{"compound": "AuInSn", "space_group": "P4mm", "system": "at 4 GPa", "method": "SCAN", "remark": "doubtful: the k-mesh, or the interpolation on it, may be too coarse", "electronic density of states near the Fermi level (within about 0.2 eV) [states/eV per atom]": 0.451}
{"compound": "Ca₂NiCu₃", "space_group": "P6₃/mmc", "method": "r²SCAN", "spectral width of the hyperbolic regime [eV]": 0.00, "mean ε2 over 800–2500 nm (interband only, no Drude term)": 40}
{"compound": "Gd₃ScO", "space_group": "Pm-3m", "system": "at 1.5 GPa", "method": "GGA-PBEsol", "remark": "not the ground state; without LO-TO splitting", "highest phonon wavenumber at q = 0 (without LO–TO splitting) [1/cm]": 339}
{"compound": "Pb₂SnS₂Se", "space_group": "P-3m1", "system": "(11-20) surface, 8.4 Å film", "method": "DFT-LDA", "remark": "doubtful: it includes the strain energy of another functional's geometry", "surface energy per unit area [J/m2]": 0.42}
{"compound": "LaPrH2Cl4", "space_group": "P-6m2", "method": "r²SCAN+rVV10 shifted to the HSE06 gap", "n(0)": 1.93, "ε∞": 3.74, "optical constant n at 589 nm": 1.98, "optical birefringence (λ → ∞)": 0.139, "birefringence (λ = 589 nm)": 0.155, "Abbe no.": 31}
{"compound": "MgZnSi", "space_group": "F-43m", "method": "DFT-LDA", "electronic density of states near the Fermi level (within about 0.4 eV) [states/eV per atom]": 0.130, "highest Gamma-point phonon wavenumber of the calculated cell [1/cm]": 343.8}
{"compound": "Ba₂La₄CuPtO₁₀", "space_group": "Cmmm", "method": "r²SCAN+U", "magnetization [T]": 0.042}
{"compound": "LaGeBO5", "space_group": "P31", "system": "Ge vacancy", "method": "r²SCAN with HSE06 band edges", "zero-phonon line energy E_ZPL for capture of an electron by the defect with charge -2 [eV]": 3.28, "reorganisation energy λ for electron capture by a centre of charge -2 [eV]": 3.79, "average phonon energy ⟨ħω⟩ for electron trapping at a defect of charge -2 [meV]": 44, "lower bound on the Huang–Rhys factor S for electron capture in charge state -2": 86.2, "classical barrier for nonradiative electron capture in the -2 charge state [eV]": 0.02}